First-principles data

band alignment in G0W0 (on r2SCAN's bands) gives a BaSrO2(10-14) slab (R-3m, no. 166) an ionisation energy of the most stable surface (G₀W₀) of 4.85 eV and a surface EA (G0W0) of 0.25 eV.